crystal & space group & functional & remark & K/G & longitudinal wave velocity [km s⁻¹] & sound velocity v$_{T}$ (shear mode) [km s⁻¹] & mean sound velocity v$_{m}$ [km s⁻¹] & Debye characteristic temperature [K] & minimum lattice thermal conductivity κ$_{min}$ [W/(m·K)] \\
\hline
Ca2NiIr3 & R-3m & r²SCAN & metallic, and in good metals electrons carry most of the heat & 2.38 & 4.64 & 2.41 & 2.69 & 312 & 0.79 \\
AlNi$_{2}$Ti$_{2}$Sb & I$\bar{4}$2d, No. 122 & r²SCAN & - & 1.67 & 6.37 & 3.68 & 4.08 & 480 & 1.2 \\
C$_{4}$H$_{5}$N$_{3}$S & P$\bar{1}$, No. 2 & r2SCAN+rVV10 & - & 2.54 & 3.63 & 1.84 & 2.07 & 283 & 0.86 \\
Ti$_{4}$Ca$_{4}$O$_{11}$ & Pm, No. 6 & r2SCAN+U & - & 1.99 & 7.83 & 4.30 & 4.79 & 625 & 1.8 \\
CuTi2Se4 & C2/m & r²SCAN & metallic, and in good metals electrons carry most of the heat & 1.93 & 4.41 & 2.44 & 2.72 & 301 & 0.71 \\
BaPtS$_{2}$O$_{8}$ & C2/m, No. 12 & r²SCAN & - & 2.31 & 3.33 & 1.75 & 1.95 & 231 & 0.60 \\
MnK$_{3}$H$_{5}$ & I4/mcm, No. 140 & r²SCAN & - & 1.40 & 4.25 & 2.57 & 2.84 & 321 & 0.75 \\
Li2BeI4 & I-42m & r2SCAN+rVV10 & - & 2.35 & 2.38 & 1.24 & 1.39 & 129 & 0.26 \\
Zr2Pd3 & I4/mmm & r²SCAN & metallic, and in good metals electrons carry most of the heat & 3.31 & 4.86 & 2.25 & 2.54 & 289 & 0.76 \\
Pd$_{4}$Hf$_{3}$As$_{4}$ & Pm, No. 6 & r²SCAN & metallic, and in good metals electrons carry most of the heat & 2.48 & 4.46 & 2.28 & 2.55 & 291 & 0.73 \\
Zn$_{4}$PtIrSi$_{2}$ & P$\bar{6}$m2, No. 187 & r²SCAN & metallic, and in good metals electrons carry most of the heat & 2.58 & 4.94 & 2.50 & 2.80 & 339 & 0.92 \\
Ag$_{2}$SiAs$_{2}$ & I$\bar{4}$2d, No. 122 & r²SCAN & - & 2.81 & 4.25 & 2.09 & 2.34 & 255 & 0.62 \\